DFT results

Q: What does r²SCAN+rVV10 give for a face-centered cubic Au(110)/tetragonal BaTiO3(100) stack, fit 4 (remark: this method failed a lab check: work of separation)?
A: The interfacial work of separation is 1.04 J/m^2.

Q: What does r²SCAN+rVV10 give for a tetragonal TiGa3(001)/hexagonal TaB2(0001) stack?
A: The interfacial work of separation is 4.68 J/m^2, the shortest distance across the interface is 2.63 Å and the contact potential difference is -0.50 eV.

Q: What does r²SCAN+rVV10 give for Cu(001) in contact with V-terminated V2AlC(0001) (211 MAX structure)?
A: The interfacial work of separation is 4.46 J/m^2, the adhesion work (no more than twice the surface energy of the metal) is 4.04 J/m^2, the contact angle (CA) is 0 deg and the interfacial distance is 2.08 Å.

Task: estimate the r²SCAN+rVV10 result for a rhombohedral GeSb2Te4(0001)/rhombohedral Bi2Te2S(0001) stack.
Answer: interfacial work of separation 0.318 J/m^2 and shortest distance across the interface 3.91 Å

Q: What does r²SCAN+rVV10 give for Sb(0001) in contact with Ta2C(01−12) (anti-CdI2 structure)?
A: The interfacial work of separation is 1.40 J/m^2, the contact angle (CA) is 0 deg and the interfacial distance is 2.35 Å.

Q: What does r²SCAN+rVV10 give for a cubic NaBr(100)/hexagonal Na3P(0001) stack?
A: The interfacial work of separation is 0.326 J/m^2, the shortest distance across the interface is 2.80 Å and the dipole-induced potential shift at the interface is 0.512 eV.

Q: What does r²SCAN+rVV10 give for an orthorhombic ZnSiN2(100)/hexagonal GaN(10-10) stack?
A: The interfacial work of separation is 4.01 J/m^2, the shortest distance across the interface is 1.78 Å and the dipole-induced potential shift at the interface is 0.07 eV.

Q: What does r²SCAN+rVV10 give for a trigonal La2O3(0001)/rhombohedral RbNdSe2(0001) stack?
A: The interfacial work of separation is 0.18 J/m^2, the shortest distance across the interface is 2.99 Å and the dipole-induced potential shift at the interface is 0.20 eV.

Task: estimate the r²SCAN+rVV10 result for a trigonal Nd2O2Se(01-11)/orthorhombic perovskite BaTiO3(100) stack.
Answer: interfacial work of separation 1.62 J/m^2, shortest distance across the interface 1.96 Å and dipole-induced potential shift at the interface -0.559 eV

Q: What does r²SCAN+rVV10 give for an orthorhombic Ag3Sn(100)/fcc Co(100) stack?
A: The interfacial work of separation is 2.65 J/m^2, the shortest distance across the interface is 2.60 Å and the contact potential difference is 0.08 eV.

Task: estimate the r²SCAN+rVV10 result for a cubic Co2MnSi(110)/orthorhombic inverse perovskite Sr3SiO(100) stack (remark: this method failed a lab check: work of separation).
Answer: interfacial work of separation 1.13 J/m^2

Task: estimate the r²SCAN+rVV10 result for a cubic TiC(100)/orthorhombic Rh2S3(100) stack (remark: this method failed a lab check: work of separation).
Answer: interfacial work of separation 1.37 J/m^2